## Nb2CS2/monolayer ZrSe3 junction
r2SCAN+rVV10 with HSE06 band edges results
remark: this method failed a lab check: a barrier's change between two contacts, against spectra
n-type Schottky barrier: 0.876 eV
p-type Schottky barrier: 0.348 eV

## monoclinic HfP6Y5 [C2/m], As(P) (site 1 of 2), 1 in 18
MACE-MPA-0 (machine-learned potential) results
substitution energy E_sub: 0.27 eV

## tetragonal CdMg2Te4Zn [P-4m2], +3% biaxial strain in the (110) plane
WC results
E_strained − E_unstrained: 6.853 meV per atom
average in-plane stress (tensile positive): 1.085 GPa

## MgAl2Sb2Se4 [P-3m1]
vdW-DF3-opt2 results
formation energy per atom: -0.73 eV per atom

## Pnma Co2Si(001) on Fm-3m LaN(100)
r2SCAN+rVV10 results
shortest film–substrate distance: 1.78 Å
potential step due to the interface dipole: 2.38 eV

## tetragonal CIn2Zr6 [P4/mmm]
r²SCAN results
elastic stiffness C11: 199 GPa
elastic stiffness C12: 67.6 GPa
elastic stiffness C13: 80.4 GPa
elastic stiffness C33: 155 GPa
elastic stiffness C44: 70.9 GPa
elastic stiffness C66: 69.0 GPa

## trigonal SeTeW [P-3m1], C2/m order with 10% unlike pairs
HSE06+D3(BJ) results
calculated bandgap energy: 1.09 eV

## cubic AuBa12Pd6 [Im-3]
r²SCAN results
net spin moment: 0.14 μB per atom

## trigonal O6SrTeTi [P312], p-type conduction
r2SCAN + SOC results
remark: The holes are so heavy that they may hop rather than move in bands, which the calculation assumes
S at carrier concentration 1e+18 cm⁻³ and T = 600 K: 826 μV/K
S at carrier concentration 1e+19 cm⁻³ and T = 600 K: 628 μV/K
S at carrier concentration 1e+20 cm⁻³ and T = 600 K: 429 μV/K
S at carrier concentration 1e+21 cm⁻³ and T = 600 K: 229 μV/K

## SrO2 [I4/mmm]
vdW-DF2 results
formation energy per atom: -2.23 eV per atom
observed: formation enthalpy -641.42 kJ/mol (298 K)

## BaAl2TeO6 [C2/c]
r²SCAN results
occupation n_5p per Te atom: 1.8
occupied Te 5p band center relative to the valence band maximum: -4.78 eV
occupation n_2p per O atom: 5.2
occupied O 2p band center relative to the valence band maximum: -2.70 eV

## orthorhombic Ca2O5PdSr [Immm]
r2SCAN shifted to the HSE06 gap results
long-wavelength refractive index: 2.28
electronic part of the relative permittivity (ε_el): 5.20
index of refraction at 589 nm: 2.48
long-wavelength birefringence: 0.110
optical anisotropy Δn (589 nm): 0.503
photon energy at which the direct absorption coefficient reaches 1 μm⁻¹: 1.79 eV